Computed values

Calculations on Bi2SnPb9 [P4/mmm, tetragonal] with GGA-PBEsol yield a unit cell volume (12 atoms) of 357.3 Å³.
Calculations on PbCO3 [Pmmn, orthorhombic] with r2SCAN+rVV10 yield a volume of the unit cell of 120.8 Å³ and a number of atoms in the cell of 10.
With PET-MAD-S 1.6 (machine-learned potential), we obtain for ZnBeSi2As4 [I-4, tetragonal] a volume of the conventional unit cell (16 atoms) of 323.6 Å³ and a volume per atom of 20.22 Å³.
Calculations on Au2YbLiP2 [P-3m1, trigonal] with HSE06 hybrid DFT yield a conventional cell volume of 113.9 Å³ and a number of atoms in the cell of 6.